Calculated properties

## Cu2MgCr4S8 (R-3m)
r²SCAN results
isochoric heat capacity (50 K): 57 J/(mol K)
isochoric heat capacity (100 K): 165 J/(mol K)
isochoric heat capacity (200 K): 290 J/(mol K)
isochoric heat capacity (298 K): 332 J/(mol K)
isochoric heat capacity (600 K): 363 J/(mol K)
isochoric heat capacity (1000 K): 370 J/(mol K)

## CSi9 (Imm2)
PET-OMAD-S (machine-learned potential) results
lowest optical phonon at the zone centre (negative if imaginary): 108.8 cm⁻¹
mean linear thermal expansion coefficient at 300 K: 2.272 10⁻⁶/K
mean Grüneisen parameter at 300 K: 0.372
heat capacity at constant pressure at 300 K: 192.7 J/(mol K)
entropy at 298.15 K: 187.9 J/(mol K)

## FeGaPt2 (I4/mmm, tetragonal)
r²SCAN results
energy above hull: 56 meV/atom
cohesive energy: 5.18 eV/atom
states at Fermi level: 0.32 per eV per atom
unenhanced Sommerfeld coefficient: 3.04 mJ/(mol K²)
density: 15.03 g/cm³
formation energy with spin-orbit coupling: -0.442 eV/atom

## CoSb2Ti4 (I4/mcm, tetragonal)
r2SCAN+DMFT at 600 K with a fixed double counting results
magnetic ions' share of the states at the poorer edge of the gap by DMFT, taken as 0 if there is no gap or a wide band sets it: 0.00 %
electronic heat capacity coefficient by DMFT: 9.38 mJ/(mol K²)

## CaGa2Mg6 (P4/mmm, tetragonal)
r²SCAN results
energy above hull: 8 meV/atom
cohesive energy: 2.20 eV/atom
states at Fermi level: 0.33 per eV per atom
unenhanced Sommerfeld coefficient: 6.93 mJ/(mol K²)
density: 2.65 g/cm³

## Al2NiTi (P4/mmm, tetragonal)
PBEsol+DMFT results
electronic heat capacity coefficient γ: 5.780 mJ/(mol K²)

## Au4CuTa (P4/mmm, tetragonal)
r²SCAN results
energy above hull: 2 meV/atom
cohesive energy: 4.33 eV/atom
states at Fermi level: 0.45 per eV per atom
unenhanced Sommerfeld coefficient: 6.42 mJ/(mol K²)
density: 17.34 g/cm³
formation energy with spin-orbit coupling: -0.084 eV/atom

## CaGa12Ir6 (R-3m, rhombohedral)
r²SCAN results
energy above hull: 85 meV/atom
cohesive energy: 4.62 eV/atom
states at Fermi level: 0.30 per eV per atom
unenhanced Sommerfeld coefficient: 13.3 mJ/(mol K²)
density: 10.49 g/cm³
formation energy with spin-orbit coupling: -0.460 eV/atom